r2SCAN+rVV10 gives monoclinic ZnV2O6(001) on orthorhombic Ca3SiO(100), fit 2 a work of separation W_sep of 1.66 J m⁻² and a minimum distance across the interface d_min of 2.22 Å.

r2SCAN+rVV10 predicts that R-3c InF3(01-12) on Pnma LaBO3(100), fit 2 has a work of separation W_sep of 1.33 J m⁻², a minimum distance across the interface d_min of 2.08 Å and a dipole-induced potential shift at the interface of 0.825 eV.